BeCdGe2As4 (space group I-4) / rMGGAC / hole mass (harmonic mean over directions): 0.217 m_e
Cd3SbCl3 (space group Pm) / DFT-r2SCAN / hole mass (harmonic mean over directions): 0.269 m_e / highest zone-centre vibration of the computed cell: 240.9 cm⁻¹
magnesium cadmium oxide (Mg3CdO4) (space group Cmmm) / mTASK (remark: doubtful) / hole mass (harmonic mean over directions): 1.030 m_e
Rb2Al2As2O (space group C2/m) / LAK (remark: doubtful) / hole mass (harmonic mean over directions): 0.521 m_e
indium aluminum nitride (In2Al3N5) (space group C2/m) / TM / hole mass (harmonic mean over directions): 0.593 m_e
KSiO2H (space group Cmcm) / DFT-PBEsol (remark: doubtful) / hole mass (harmonic mean over directions): 4.274 m_e
YAlO3 (yttrium orthoaluminate) (space group Pnma), (100)-plane biaxial strain: +3%, cell clamped out of plane / DFT-r2SCAN / hole mass (harmonic mean over directions): 1.040 m_e / energy relative to the unstrained cell: 26.86 meV/atom / mean in-plane stress, positive in tension: 13.58 GPa
Ba2CN2Br2 (space group C2/m) / DFT-HSE06 (remark: doubtful) / hole mass (harmonic mean over directions): 2.236 m_e
PbSnSSe (space group R3m) / DFT-HSE06 (remark: doubtful: the gap is so narrow that the bands may be inverted) / hole mass (harmonic mean over directions): 0.089 m_e
barium strontium carbide (BaSrC4) (space group Cm), 1/1 SL / rMS-RPBEl (remark: doubtful) / hole mass (harmonic mean over directions): 2.823 m_e
beryllium mercury sulfide (Be3HgS4) (space group P-43m) / DFT (LDA) / hole mass (harmonic mean over directions): 0.555 m_e / shear modulus (Hill average): 41.23 GPa / Young's modulus (Hill average): 107.5 GPa / elastic constant C11: 132.5 GPa / elastic constant C12: 70.78 GPa
francium zirconium hydride (Fr2ZrH6) (space group P-3m1) / TASK / hole mass (harmonic mean over directions): 1.294 m_e
MgZnSi2P4 (space group I-4) / DFT-HSE06 / hole mass (harmonic mean over directions): 0.335 m_e
C6N6O3 (space group P21), at 2 GPa / r2SCAN+D4 (remark: doubtful) / hole mass (harmonic mean over directions): 3.621 m_e
Ga2SiGeO6 (space group P31m), at 12 GPa / DFT-PBEsol / hole mass (harmonic mean over directions): 0.909 m_e
MgCd3Te2SSe (space group Pm) / MS1 / hole mass (harmonic mean over directions): 0.325 m_e / energy of mixing from MgCd3S3Se and MgCd3Te3Se in the Pm structure: -0.559 meV/atom
Sc2Se3 (scandium(III) selenide) (space group Pnma) / DFT-r2SCAN (remark: doubtful: the gap is so narrow that the bands may be inverted) / hole mass (harmonic mean over directions): 0.665 m_e
SrAuSeF (space group P4/nmm) / DFT-PBEsol (remark: doubtful: the gap is so narrow that the bands may be inverted) / hole mass (harmonic mean over directions): 0.303 m_e
C16H11N3 (space group P-1), at 4 GPa / DFT (LDA) / hole mass (harmonic mean over directions): 1.521 m_e
aluminum tantalum niobium oxide (Al2TaNbO8) (space group Cm), under biaxial strain of -3% in the (100) plane / DFT-PBEsol (remark: doubtful) / hole mass (harmonic mean over directions): 3.349 m_e
KRbLaYS4 (space group P2/m) / DFT (LDA) / hole mass (harmonic mean over directions): 0.632 m_e
In5Sb3Se3 (space group Pmm2) / DFT-r2SCAN (remark: doubtful: the gap is so narrow that the bands may be inverted) / hole mass (harmonic mean over directions): 0.116 m_e
GdNbO4 (gadolinium niobate) (space group C2/c), +2% strain along [010], no Poisson relaxation / DFT-PBEsol / hole mass (harmonic mean over directions): 1.601 m_e / largest spin moment on one atom: 6.876 μB / energy relative to the unstrained cell: 3.228 meV/atom / uniaxial stress, positive in tension: 4.047 GPa
strontium thallium oxide (SrTl2O2) (space group R-3m) / rev-vdW-DF2 (remark: doubtful) / hole mass (harmonic mean over directions): 0.502 m_e